First-principles data

Within DFT (r2SCAN), Ni3Pd3Co4 [P3m1, No. 156] is found to have a mean density of states in a window of roughly ±0.2 eV centred on E_F of 1.002 states/eV per atom, a DOS spin polarization near E_F of -71.32 % and a largest atomic spin magnetic moment of 2.065 Bohr magnetons.
Within DFT (LDA), a nanosheet of PtSnTaS6 [Cm, No. 8] (layer count 1) is found to have a mean density of states in a window of roughly ±0.2 eV centred on E_F of 0.384 states/eV per atom.
Within DFT-PBEsol, Cu2Co5 [C2/m, No. 12] is found to have a mean density of states in a window of roughly ±0.2 eV centred on E_F of 1.082 states/eV per atom, a DOS spin polarization near E_F of -71.61 % and a largest atomic spin magnetic moment of 1.646 Bohr magnetons.
Mo2Ru [I4/mmm] was studied in revTPSS, where its mean density of states in a window of roughly ±0.2 eV centred on E_F equals 1.221 states/eV per atom and its avg. Fermi velocity v_F equals 4.205 10⁵ m/s.
Within DFT-PBEsol, a (100)-cut slab of Rh2FeGe (about 8 Å thick, orientation given in the ordered crystal's axes, with manganese in place of the outermost iron) is found to have a mean density of states in a window of roughly ±0.2 eV centred on E_F of 0.730 states/eV per atom, a DOS spin polarization near E_F of -11.79 % and a largest atomic spin magnetic moment of 4.013 Bohr magnetons.
InY2 [P63/mmc, No. 194] (uniaxial [1-100] strain of +2.4%) was studied in r²SCAN+SOC, where its mean density of states in a window of roughly ±0.2 eV centred on E_F equals 1.246 states/eV per atom, its E(ε) − E(0) equals 2.086 meV/atom and its longitudinal stress in uniaxial tension (+) or compression (−) equals 0.948 GPa.
GaCu3Ti2 [P4/mmm, No. 123] was studied in r²SCAN+SOC (remark: doubtful), where its mean density of states in a window of roughly ±0.2 eV centred on E_F equals 0.467 states/eV per atom.
Within DFT (r2SCAN), HfIr2In [I4/mmm] is found to have a mean density of states in a window of roughly ±0.2 eV centred on E_F of 0.210 states/eV per atom and an avg. Fermi velocity v_F of 9.293 10⁵ m/s.